According to DFT-r2SCAN, a chemically disordered alloy of La₀.₈₇₅Sc₀.₁₂₅VO₄ (I4₁/amd) has an enthalpy of mixing of 16.3 meV per atom, an Ω (regular solution model) of 0.892 eV per shared site, a D_calc of 4.54 g cm⁻³ and a deviation from Vegard's law, (V − V_Vegard)/V_Vegard of 0.1 %.
According to DFT-r2SCAN, a chemically disordered alloy of CaAl₀.₄Ga₃.₆O₇ (C2/c) has an enthalpy of mixing of 1.2 meV per atom, an Ω (regular solution model) of 0.039 eV per shared site, a D_calc of 4.27 g cm⁻³ and a deviation from Vegard's law, (V − V_Vegard)/V_Vegard of 0.0 %.
At the r²SCAN+rVV10 level, a random alloy of Cd0.625Pd0.375Se (P63mc) (remark: The cell didn't keep the structure that is given, since its atoms moved up to 1.2 Å from their sites, the atoms of one kind of site moved 0.47 Å together and it was strained by 12%, so its values are those of a distorted form) shows an enthalpy of mixing of 62.1 meV per atom, an Ω (regular solution model) of 0.530 eV per shared site, a total spin moment per atom of 0.03 μ_B/atom, a D_calc of 6.49 g cm⁻³ and a deviation from Vegard's law, (V − V_Vegard)/V_Vegard of -4.0 %.
At the DFT-r2SCAN level, a chemically disordered alloy of Hf₃.₇₅Ti₁.₂₅Si₄ (P4₁2₁2) shows an enthalpy of mixing of 16.0 meV per atom, an Ω (regular solution model) of 0.154 eV per shared site, a D_calc of 9.10 g cm⁻³ and a deviation from Vegard's law, (V − V_Vegard)/V_Vegard of 0.5 %.
At the r²SCAN+rVV10 level, a chemically disordered alloy of Sb₂S₀.₇₅Se₂.₂₅ (Pnma) shows an enthalpy of mixing of 4.1 meV per atom, an Ω (regular solution model) of 0.036 eV per shared site, a D_calc of 5.45 g cm⁻³ and a deviation from Vegard's law, (V − V_Vegard)/V_Vegard of 0.4 %.
According to DFT-r2SCAN, a chemically disordered alloy of La₂Sn₀.₂Zr₁.₈O₇ (Fd3̄m) has an enthalpy of mixing of 0.5 meV per atom, an Ω (regular solution model) of 0.029 eV per shared site, a D_calc of 6.08 g cm⁻³ and a deviation from Vegard's law, (V − V_Vegard)/V_Vegard of 0.0 %.
According to r²SCAN+rVV10, a random alloy of Hf0.257Zr0.743S2 (P-3m1) has an enthalpy of mixing of 0.4 meV per atom, an Ω (regular solution model) of 0.007 eV per shared site, a D_calc of 4.33 g cm⁻³ and a deviation from Vegard's law, (V − V_Vegard)/V_Vegard of 0.0 %.
According to DFT-r2SCAN, a chemically disordered alloy of Ba₀.₅Sr₀.₅Cu₂O₂ (I4₁/amd) has an enthalpy of mixing of 2.4 meV per atom, an Ω (regular solution model) of 0.049 eV per shared site, a D_calc of 5.81 g cm⁻³ and a deviation from Vegard's law, (V − V_Vegard)/V_Vegard of 0.0 %.